Computed values

[r2SCAN+rVV10] Rb2KAs (rubidium potassium arsenide) [#225]: density = 3.31 g/cm³, energy above competing phases = 69 meV/atom, cohesive energy = 1.79 eV/atom
[r2SCAN+D4] SbAsF8 [#11]: density = 4.02 g/cm³